| Formula | Space group | Case | Theory | Remark | Result | observed |
|---|---|---|---|---|---|---|
| Ca4Rh2Zn3 | C2/m | - | DFT (r2SCAN) | - | energy above the convex hull 16 meV atom⁻¹; crystal binding energy relative to isolated atoms 3.03 eV/atom; D(EF) 0.50 per eV per atom; γ_bare 10.62 mJ/(mol K²); mass density 4.46 g/cc | - |
| amorphous germanium-arsenic-selenium (18 at.% Ge, 27 at.% As and 55 at.% Se) | - | - | r²SCAN+rVV10 | a learned potential made the glass | phonon contribution to the entropy at 300 K 4.82 k_B per atom; zero point energy EZP 27.9 meV atom⁻¹ | - |
| TiNbSe₄ (titanium niobium selenide) | P2/m | - | r²SCAN+rVV10 | - | energy above the convex hull 37 meV atom⁻¹; crystal binding energy relative to isolated atoms 4.87 eV/atom; D(EF) 0.41 per eV per atom; γ_bare 5.82 mJ/(mol K²); mass density 5.58 g/cc | - |
| Ca₂MoCu intermetallic | Pmma | - | PET-OMat, harmonic, at constant volume, on a structure that the potential relaxed and DFT didn't | - | harmonic heat capacity at 298 K by a learned potential 96.0 J/(mol K) | - |
| RbSr₃Cu₄Cl₁₂ (rubidium strontium copper chloride) | R32 | - | r²SCAN+U+rVV10 | - | energy above the convex hull 129 meV atom⁻¹; D(EF) 0.66 per eV per atom; γ_bare 31.4 mJ/(mol K²); mass density 2.76 g/cc | - |
| PdNiIn₂ intermetallic | Fm-3m | - | DFT (r2SCAN) | - | softest optical mode frequency at q = 0 (negative if unstable) 96.57 cm⁻¹; linear CTE α_avg (300 K) 18.91 ppm/°C; overall Grueneisen parameter (T = 300 K) 3.084; Cp (300 K) 103.24 J/(mol K); absolute entropy at 298.15 K 172.20 J/(mol K) | - |
| RuNi₄Ag₃ intermetallic | P1 | - | PBEsol+DMFT | - | Sommerfeld coefficient 85.44 mJ/(mol K²) | - |
| Cr₂C (chromium carbide) | Pbcn | double counting: fixed, bands: pbesol, kelvin: 600 | PBEsol+DMFT at 600 K with a fixed double counting | - | proportion of states on the magnetic ions at the poorer edge of the DMFT band gap, defined as 0 if the gap is absent or set by a broad band 0.00 %; electronic heat capacity coefficient by DMFT 7.08 mJ/(mol K²) | - |
| VO₂ (vanadium oxide) | Fmm2 | - | PBEsol+DMFT | - | Sommerfeld coefficient 22.074 mJ/(mol K²) | - |
| NiIr2 | Immm | - | DFT (r2SCAN) | - | entropy of lattice vibrations at 50 K 6.9 J/(mol K); entropy of lattice vibrations at 100 K 30.0 J/(mol K); entropy of lattice vibrations at 200 K 70.5 J/(mol K); entropy of lattice vibrations at 298 K 98.1 J/(mol K); entropy of lattice vibrations at 600 K 148.8 J/(mol K); entropy of lattice vibrations at 1000 K 186.6 J/(mol K) | - |
| YbVO3 | P-1 | - | r²SCAN+U | - | energy above the convex hull 0.0 meV atom⁻¹; D(EF) 0.62 per eV per atom; γ_bare 7.35 mJ/(mol K²); mass density 8.25 g/cc; spin-orbit-corrected formation energy per atom -3.119 eV/atom | - |
| Sc₄MgCu₅ intermetallic | P4/mmm | - | DFT (r2SCAN) | - | energy above the convex hull 20 meV atom⁻¹; crystal binding energy relative to isolated atoms 3.96 eV/atom; D(EF) 0.62 per eV per atom; γ_bare 14.5 mJ/(mol K²); mass density 5.20 g/cc | - |
| a-As₅Te₄Se | - | - | r²SCAN+rVV10 | a learned potential made the glass | phonon contribution to the entropy at 300 K 5.36 k_B per atom; zero point energy EZP 22.7 meV atom⁻¹ | - |
| MgZr₂Co₃ intermetallic | P4/mmm | - | DFT (r2SCAN) | - | energy above the convex hull 57 meV atom⁻¹; crystal binding energy relative to isolated atoms 4.72 eV/atom; D(EF) 0.38 per eV per atom; γ_bare 5.40 mJ/(mol K²); mass density 6.68 g/cc | - |
| ThFe₂C₂ (thorium iron carbide) | I4/mmm | - | DFT (r2SCAN) | - | energy above the convex hull 180 meV atom⁻¹; crystal binding energy relative to isolated atoms 6.16 eV/atom; D(EF) 0.44 per eV per atom; γ_bare 5.20 mJ/(mol K²); mass density 10.21 g/cc; spin-orbit-corrected formation energy per atom -0.053 eV/atom | - |
| Nb10Ge7 | P-31m | - | DFT (r2SCAN) | - | energy above the convex hull 8 meV atom⁻¹; crystal binding energy relative to isolated atoms 5.90 eV/atom; D(EF) 0.57 per eV per atom; γ_bare 23.0 mJ/(mol K²); mass density 8.39 g/cc | - |
| CsEuMgS3 | Cmcm | - | r²SCAN+rVV10 | - | energy above the convex hull 63 meV atom⁻¹; crystal binding energy relative to isolated atoms 4.14 eV/atom; D(EF) 0.32 per eV per atom; γ_bare 4.44 mJ/(mol K²); mass density 3.86 g/cc | - |
| CaIn2As2 | R-3m | - | PET-OMAD-S (machine-learned potential) | - | softest optical mode frequency at q = 0 (negative if unstable) 54.81 cm⁻¹; linear CTE α_avg (300 K) 13.42 ppm/°C; linear thermal expansion coefficient perpendicular to the c axis at 300 K 14.57 ppm/°C; linear expansion coefficient α∥c at 300 K 11.10 ppm/°C; overall Grueneisen parameter (T = 300 K) 1.300; Cp (300 K) 121.80 J/(mol K) | - |
| Mg2NbZn3 | P4/mmm | - | PBEsol+DMFT | - | Sommerfeld coefficient 6.624 mJ/(mol K²) | - |
| FeB₂ (iron boride) | Pnma | - | r²SCAN, harmonic | - | upper-to-lower edge frequency ratio of the lowest phonon band gap (r2SCAN, 1 if no gap) 1.18; ZPVE (r²SCAN) 93.5 meV atom⁻¹; harmonic vibrational entropy at 298 K from r2SCAN 31.2 J/(mol K) | - |
| LiScPtAl intermetallic | F-43m | - | DFT (r2SCAN) | - | energy above the convex hull 0.0 meV atom⁻¹; crystal binding energy relative to isolated atoms 4.66 eV/atom; D(EF) 0.72 per eV per atom; γ_bare 6.80 mJ/(mol K²); mass density 7.21 g/cc; spin-orbit-corrected formation energy per atom -0.936 eV/atom | - |
| HfCuAuAl intermetallic | F-43m | - | DFT (r2SCAN) | - | energy above the convex hull 76 meV atom⁻¹; crystal binding energy relative to isolated atoms 4.73 eV/atom; D(EF) 0.28 per eV per atom; γ_bare 2.68 mJ/(mol K²); mass density 11.85 g/cc; spin-orbit-corrected formation energy per atom -0.439 eV/atom | - |
| zirconium-titanium-aluminum metallic glass (63 at.% Zr, 27 at.% Ti and 10 at.% Al) | - | - | DFT (r2SCAN) | a learned potential made the glass | phonon contribution to the entropy at 300 K 4.32 k_B per atom; zero point energy EZP 29.0 meV atom⁻¹ | - |
| HfSiSe | P4/nmm | - | r²SCAN+rVV10 | - | energy above the convex hull 0.0 meV atom⁻¹; crystal binding energy relative to isolated atoms 5.87 eV/atom; D(EF) 0.10 per eV per atom; γ_bare 0.72 mJ/(mol K²); mass density 8.79 g/cc; spin-orbit-corrected formation energy per atom -1.126 eV/atom | density 8.65 g/cm³ (tetragonal, X-ray density) |
| Er₂Ru₂O₇ pyrochlore | - | - | DFT (r2SCAN) | - | entropy of lattice vibrations at 50 K 16 J/(mol K); entropy of lattice vibrations at 100 K 55 J/(mol K); entropy of lattice vibrations at 200 K 142 J/(mol K); entropy of lattice vibrations at 298 K 218 J/(mol K); entropy of lattice vibrations at 600 K 384 J/(mol K); entropy of lattice vibrations at 1000 K 517 J/(mol K) | - |
| CoIr₂Pd₃ intermetallic | R32 | - | PBEsol+DMFT | - | Sommerfeld coefficient 42.822 mJ/(mol K²) | - |
| Fe₃P (iron phosphide) | I-4 | - | DFT (r2SCAN) | - | energy above the convex hull 0.0 meV atom⁻¹; crystal binding energy relative to isolated atoms 4.61 eV/atom; D(EF) 0.49 per eV per atom; γ_bare 4.60 mJ/(mol K²); mass density 7.25 g/cc | density 7.21 g/cm³ (X-ray) |
| Rh₈Pt intermetallic | I4/mmm | - | DFT (r2SCAN) | - | energy above the convex hull 0.0 meV atom⁻¹; crystal binding energy relative to isolated atoms 5.48 eV/atom; D(EF) 1.32 per eV per atom; γ_bare 28.08 mJ/(mol K²); mass density 13.53 g/cc; spin-orbit-corrected formation energy per atom -0.014 eV/atom | - |
| Tl₃MnPu₂Te₆ (thallium manganese plutonium telluride) | C2/m | - | r²SCAN+rVV10 | - | energy above the convex hull 34 meV atom⁻¹; crystal binding energy relative to isolated atoms 3.55 eV/atom; D(EF) 0.36 per eV per atom; γ_bare 10.1 mJ/(mol K²); mass density 8.00 g/cc; spin-orbit-corrected formation energy per atom -0.767 eV/atom | - |
| TiCo₄Pt intermetallic | F-43m | - | DFT (r2SCAN) | - | energy above the convex hull 53 meV atom⁻¹; crystal binding energy relative to isolated atoms 5.16 eV/atom; D(EF) 1.11 per eV per atom; γ_bare 15.66 mJ/(mol K²); mass density 10.73 g/cc; spin-orbit-corrected formation energy per atom -0.280 eV/atom | - |
| AgCuO2 | Pmmm | - | PBEsol+DMFT | - | Sommerfeld coefficient 8.844 mJ/(mol K²) | - |
| Sr₂MnReO₆ (strontium manganese rhenium oxide) | P2₁/c | - | r²SCAN+U | - | energy above the convex hull 0.0 meV atom⁻¹; D(EF) 0.17 per eV per atom; γ_bare 3.9 mJ/(mol K²); mass density 6.65 g/cc; spin-orbit-corrected formation energy per atom -2.584 eV/atom | - |